Ag2AlBS4 in I-4, Be_B / r2SCAN with HSE06 band edges / transition level above valence band (0/-1) 0.18 eV / transition level below conduction band (0/-1) 3.05 eV
ZnGaAsS in R3m, at 600 K / r2SCAN / lattice thermal conductivity 8.9 W/(m K) / isotopically pure lattice thermal conductivity 9.0 W/(m K) / lattice thermal conductivity in 100 nm grains 4.8 W/(m K) / lattice thermal diffusivity 4.7 mm²/s / isochoric heat capacity 1.91 MJ/(m³ K) / heat capacity weighted anharmonic linewidth percent of frequency 3.2
C5H7ClN2NiO4 in Pna21 / r2SCAN+rVV10 / electrons per atom (filled shells, Ni 3d) 8.2 / band centre from the valence band top (filled shells, Ni 3d) -1.67 eV / electrons per atom (filled shells, C 2p) 2.2 / band centre from the valence band top (filled shells, C 2p) -5.99 eV / electrons per atom (filled shells, O 2p) 4.9 / band centre from the valence band top (filled shells, O 2p) -4.37 eV
α-Al2O3 in R-3c, nearest-neighbor La_Al–Ti_Al pair / HSE06 (remark: shallow levels aren't counted) / highest stable charge 3 e / lowest stable charge -2 e
strontium bismuth fluoride (SrBiF5) in C2/c, holes / r2SCAN+SOC / highest power factor over relaxation time (300 K) 7.6 ×10¹⁰ W/(m K² s) / highest power factor over relaxation time (600 K) 13 ×10¹⁰ W/(m K² s) / highest power factor over relaxation time (900 K) 17 ×10¹⁰ W/(m K² s)
ZnMoO4 in I41/a / vdW-DF2 (remark: doubtful: it includes the strain energy of another functional's geometry) / formation energy -2.1 eV/atom [measured: ZnMoO4 (P-1): formation enthalpy -1139.7 kJ/mol]
intermetallic Au8Al2Sn in C2/m / r2SCAN / calculated band gap with spin-orbit coupling 0.00 eV
In2BPBi2 in I-4m2 / r2SCAN+D4 (remark: doubtful: it includes the strain energy of another functional's geometry) / formation energy 0.3 eV/atom
BaSrTa2N2Se4 in I4mm / r2SCAN / formation energy -1.3 eV/atom
ZnCr2Se2S2 in F-43m / r2SCAN / formation energy -1.0 eV/atom
P-6m2 WN(10-10) on Fm-3m HgF2(111) / r2SCAN+rVV10 (remark: this method failed a lab check: work of separation) / work of separation 1.29 J/m²
intermetallic Cu3Sn in P63/mmc, under biaxial strain of -1.5% in the (11-20) plane / LDA (VWN) / density of states within about 0.2 eV of the Fermi level 0.279 states/eV per atom
manganese iron chromium oxide (Mn2FeCr3O8) in R-3m, calculated at 600 K / r2SCAN+U / median free path (heat carriers) 58 nm / median speed (heat carriers) 3.6 km/s / median lifetime (heat carriers) 15 ps
strontium palladium germanide (Sr4Pd3Ge) in Pmm2 / r2SCAN / mean Bader basin volume (Sr) 21.8 Å³ / mean Bader basin volume (Pd) 35.2 Å³ / mean Bader basin volume (Ge) 34.4 Å³
Ge3S5Se in Cm / r2SCAN+rVV10 / volume 20 Å³/atom
zinc zirconium molybdenum nitride (Zn2ZrMo4N8) in P2/m / r2SCAN / density 7.57 g/cm³ / energy above competing phases -20 meV/atom / cohesive energy 5.35 eV/atom / states at Fermi level 0.03 per eV per atom
strontium bismuth oxide (Sr2Bi2O5) in P21/m, Mg_Bi (site 1 of 2), 1 of 8 replaced / r2SCAN+D3(BJ) / net spin moment of the cell 1 μB / largest spin moment on one atom 0.376 μB
NaCaAt3 in P63/mmc / r2SCAN+D3(BJ)-ATM / electron effective mass 0.28 m_e
CaPtAs in P-6m2 / rSCAN (remark: doubtful) / mean Fermi velocity 6.411 10⁵ m/s
AgCu2SiSe4 in I-42m / r2SCAN / nearest neighbours (Si–Se) 2.30 Å / nearest neighbours (Cu–Se) 2.40 Å / nearest neighbours (Ag–Se) 2.62 Å
wurtzite CdSe / r2SCAN / largest acousto-optic figure of merit for longitudinal sound 12.60 10⁻¹⁵ s³/kg / largest Brillouin figure n⁷p²/ρv 23.3 10⁻⁹ m² s/kg / change of the mean refractive index with pressure -7.34 10⁻³ per GPa / largest stress-optic coefficient 26 per TPa
film of P63/mmc Cr2AlC (0001) on Pna21 LiB3O5 (100) / r2SCAN+rVV10 (remark: this method failed a lab check: work of separation) / work of separation 1.33 J/m²
MnAuSb2 in Pm / r2SCAN / magnetisation 0.52 T / spin polarisation at Fermi level 0.0 %
strontium copper oxide (SrCu2O2) in I41/amd, F_O / r2SCAN with HSE06 band edges / zero phonon line (hole capture at charge 0) 1.92 eV / relaxation energy (hole capture at charge 0) 0.68 eV / mean phonon energy (hole capture at charge 0) 25 meV / classical barrier to nonradiative capture (hole capture at charge 0) 0.56 eV / emission peak if radiative (hole capture at charge 0) 1.24 eV / emission width at 300 K (hole capture at charge 0) 0.46 eV
hexagonal WSi2 in P6222, calculated at 600 K / r2SCAN / median free path (heat carriers) 31 nm / median speed (heat carriers) 3.7 km/s / median lifetime (heat carriers) 7.6 ps
calcium silver zinc phosphide (Ca2AgZn2P3) in P63/mmc / r2SCAN / bulk over shear modulus 1.67 / longitudinal sound speed 5.48 km/s / transverse sound speed 3.16 km/s / mean sound speed 3.51 km/s / Debye temperature 386 K / minimum lattice thermal conductivity 0.89 W/(m K)
silver scandium telluride (AgScTe2) in P-421m / r2SCAN+rVV10 / vibrational free energy (50 K) 20 meV/atom / vibrational free energy (100 K) 13 meV/atom / vibrational free energy (200 K) -15 meV/atom / vibrational free energy (298 K) -55 meV/atom / vibrational free energy (600 K) -221 meV/atom / vibrational free energy (1000 K) -501 meV/atom
Sc2Ga4AlInO12 in C2, +2% axial strain in the [100] direction / DD-r2SCANH / calculated band gap 5.5 eV
palladium germanide (Pd3Ge4) in R-3m / r2SCAN / bulk modulus 121 GPa
calcium molybdenum oxide (CaMo2O5) in P21/m, under biaxial strain of +3% in the (100) plane / PET-MAD-S 1.6 (machine-learned potential) (remark: without LO-TO splitting) / highest zone-center phonon 804 cm-1
film of P-4m2 InGaP2 (001) [zincblende (100)] on Fm-3m SrO (100) / r2SCAN+rVV10 / work of separation 0.88 J/m² / shortest distance across 1.91 Å / interface dipole 2.70 eV
Sr4Hf2.286Ti0.714O10 in I4/mmm, random alloy / HSE06 / calculated band gap with spin-orbit coupling 4.38 eV / calculated least direct gap 4.63 eV / calculated gap bowing 2.37 eV